r2SCAN run on Gd2Ti4O11 (space group C2/c) finished: isochoric heat capacity (50 K) = 44 J/(mol K), isochoric heat capacity (100 K) = 124 J/(mol K), isochoric heat capacity (200 K) = 248 J/(mol K), isochoric heat capacity (298 K) = 318 J/(mol K), isochoric heat capacity (600 K) = 391 J/(mol K), isochoric heat capacity (1000 K) = 411 J/(mol K)
r2SCAN+rVV10 run on Rb3Sb2OCl10 (space group I4/mmm, No. 139) finished: energy above hull = 26 meV/atom, cohesive energy = 3.06 eV/atom, states at Fermi level = 0.25 per eV per atom, unenhanced Sommerfeld coefficient = 9.3 mJ/(mol K²), density = 3.15 g/cm³, formation energy with spin-orbit coupling = -1.553 eV/atom